{"formula": "C6H4F4Br2N2", "sg": "P-1", "case": "on the lattice of C6H4F4I2N2", "xc": "HSE06+D3", "calculated band-gap energy [eV]": 4.87}
{"formula": "19H-SiC", "xc": "DFT-r2SCAN", "effective longitudinal optical phonon frequency [meV]": 121}
{"formula": "Au(111)/Tl₂O(0001) stack, lattice match 2", "xc": "r2SCAN+rVV10", "remark": "this method failed a lab check: work of separation", "work per unit area to separate the interface into two free surfaces [J/m²]": 0.877}
{"formula": "Ge₂S₃H₂", "sg": "R3̄, No. 148", "case": "under biaxial strain of -0.75% in the (0001) plane", "xc": "r2SCAN+D3(BJ)", "calculated band-gap energy [eV]": 2.64}
{"formula": "BiInO₂", "sg": "P6₃/mmc, No. 194", "case": "neutral Bi monovacancy, under bismuth-rich conditions", "xc": "DFT-r2SCAN", "formation energy before geometry optimization [eV]": 0.70}
{"formula": "Ir3Ga2Al", "sg": "P4/mmm", "xc": "DFT-r2SCAN", "unscreened Drude plasma frequency ħω_p [eV]": 4.43, "lowest principal unscreened plasma frequency [eV]": 4.34, "lowest plasmon energy [eV]": 20.02, "absorptance averaged over the solar spectrum in the opaque limit [%]": 48, "visible light transmission (VLT) through a 10 nm film [%]": 30, "hyperbolic spectral bandwidth Δ(ħω) [eV]": 0.00}
{"formula": "La8Co3Rh", "sg": "Cm", "xc": "DFT-r2SCAN", "stiffness coefficient c44 [GPa]": 13.9, "stiffness coefficient c55 [GPa]": 13.3, "stiffness coefficient c66 [GPa]": 12.7, "stiffness coefficient c15 [GPa]": -1.0, "stiffness coefficient c25 [GPa]": -0.3, "stiffness coefficient c35 [GPa]": 0.9}
{"formula": "K2CuSbCl6", "sg": "P1", "xc": "r2SCAN+rVV10", "number of 3p electrons per potassium atom in filled states": 6.0, "centroid of the occupied K 3p PDOS (E_VBM = 0) [eV]": -13.52, "number of 3d electrons per copper atom in filled states": 9.8, "centroid of the occupied Cu 3d PDOS (E_VBM = 0) [eV]": -0.66, "number of 5s electrons per antimony atom in filled states": 1.9, "centroid of the occupied Sb 5s PDOS (E_VBM = 0) [eV]": -8.29}